1T-HfSe2 (space group P-3m1), at 1.5 GPa
functional: r2SCAN+D3(BJ)
lowest optical-branch frequency at the BZ center (negative for an imaginary mode): 109.7 1/cm

Sc2AgGa3 (space group P3m1), in the Sc2CuGa3 lattice
functional: r²SCAN
lowest optical-branch frequency at the BZ center (negative for an imaginary mode): 117.3 1/cm

AlCu (space group P6/mmm), +2.4% uniaxial strain along [1-100], other dimensions held
functional: EAM (force field)
lowest optical-branch frequency at the BZ center (negative for an imaginary mode): 70.72 1/cm

MgPt2In (space group I4/mmm), (001) in-plane biaxial strain of -3%
functional: HSE06
lowest optical-branch frequency at the BZ center (negative for an imaginary mode): 87.41 1/cm

Mo5W4Al (space group P4/mmm)
functional: PBEsol
lowest optical-branch frequency at the BZ center (negative for an imaginary mode): 51.13 1/cm

Ca2BiSb2 (space group Immm)
functional: PBEsol
lowest optical-branch frequency at the BZ center (negative for an imaginary mode): 46.76 1/cm

Cs4PI (space group R-3m)
functional: HSE06
lowest optical-branch frequency at the BZ center (negative for an imaginary mode): 26.93 1/cm

VGeAs (space group I4mm)
functional: PBEsol
lowest optical-branch frequency at the BZ center (negative for an imaginary mode): 169.4 1/cm

Sn3MgO4 (space group Amm2), shear strain of +3% between the [010] and [100] directions
functional: rVV10
lowest optical-branch frequency at the BZ center (negative for an imaginary mode): 73.74 1/cm

MgZn4S3Te2 (space group Imm2), on the lattice of CdZn4S3Te2
functional: PBEsol
lowest optical-branch frequency at the BZ center (negative for an imaginary mode): 39.19 1/cm

antiperovskite Sr3SnO (space group Pm-3m), -1.2% biaxial strain in the (001) plane
functional: r²SCAN
lowest optical-branch frequency at the BZ center (negative for an imaginary mode): 84.74 1/cm

TaCuAl (space group P4/nmm)
functional: PET-OMat-S (machine-learned potential)
lowest optical-branch frequency at the BZ center (negative for an imaginary mode): 82.92 1/cm